film of AlGaN₂(110) on Fe(110) by r2SCAN+rVV10 (remark: this method missed its lab check) -> total (electronic + ionic) dielectric constant of the film's bulk phase along the interface normal 8.62, high-frequency relative permittivity ε∞ of the film's bulk crystal along the interface normal 4.74
Aea2 Si2CN4(100) on Fm-3m Ag(111) by r2SCAN+rVV10 (remark: this method missed its lab check) -> total (electronic + ionic) dielectric constant of the film's bulk phase along the interface normal 5.17, high-frequency relative permittivity ε∞ of the film's bulk crystal along the interface normal 2.85